DFT results

## orthorhombic Ho3Rh2Ge3 [Cmcm, orthorhombic]
r2SCAN+rVV10 results
spin polarization P of the electric current (P < 0 for minority spin): 0.0 %
rms electron velocity at the Fermi level: 4.19 10⁵ m/s
minimum plasma energy ħω_p over all directions: 2.21 eV
resistivity × mean free path (ρλ): 25.6 10⁻¹⁶ Ω m²
resistivity–mean free path product along the most favorable axis: 17.3 10⁻¹⁶ Ω m²
resistivity × electron MFP, worst axis: 36.8 10⁻¹⁶ Ω m²

## monoclinic NbOCl2 [C2/m, monoclinic]
GGA-PBE results
density: 3.10 g/cm³
energy of cohesion: 5.10 eV/atom